Calculated properties

Formula	Symmetry	Theory	Static refractive index n(0)	ion-clamped dielectric constant	Refractive index at 589 nm	Optical birefringence (λ → ∞)	Birefringence (λ = 589 nm)	ν_d
KZnScF6	Imma	r²SCAN shifted to the HSE06 gap	1.41	1.98	1.41	0.021	0.022	81